First-principles data

Calculations on NaBeSb (P63/mmc) with r2SCAN+rVV10 yield a formation energy of -0.3 eV/atom.
Calculations on Cd₂InLiSe₄ (I4̄2m, tetragonal) with r2SCAN+rVV10 yield a formation energy of -0.9 eV/atom.
With r²SCAN, we obtain for RhSb₃Ti₂ (P4̄m2, tetragonal) a formation energy of -0.4 eV/atom.
With WC, we obtain for a two-dimensional (2D) nanosheet of Br₄HgZn a formation energy of -0.8 eV/atom.
With GGA-PBE, we obtain for F₉InZr₂ (P321, trigonal) a formation energy of -3.4 eV/atom.
Calculations on BaPdP2 (Cmcm) with GGA-PBEsol yield a formation energy of -0.6 eV/atom.
Calculations on D024 Ni₃Ti with r²SCAN yield a formation energy of -0.5 eV/atom. In experiments on it, the formation enthalpy is -140.3 kJ/mol.
Calculations on Al₆As₄BiSb (C222, orthorhombic) with GGA-PBEsol yield a formation energy of -0.3 eV/atom.
With r2SCAN+U, we obtain for K₁₁LiMn₄O₁₆ (I4̄2m, tetragonal) a formation energy of -1.8 eV/atom.
With r2SCAN+rVV10, we obtain for Rh2SnTe2 (P63/mmc) a formation energy of -0.4 eV/atom.
With r2SCAN+rVV10, we obtain for PbThF6 (I41/amd) a formation energy of -3.7 eV/atom.
Calculations on SSe₃Ti₃ (P6₃/m, hexagonal) with r²SCAN yield a formation energy of -1.5 eV/atom.
With r²SCAN, we obtain for MnMoO₆Sr₂ (I4/m, tetragonal) a formation energy of -2.7 eV/atom.
Calculations on F₂KLi (I4̄2d, tetragonal) with r2SCAN0 yield a formation energy of -3.1 eV/atom.
With r²SCAN, we obtain for MgS₄Tl₂Zr (C2/c, monoclinic) a formation energy of -1.3 eV/atom.
With HSE, we obtain for O₂PbPd (Imma, orthorhombic) a formation energy of -0.8 eV/atom.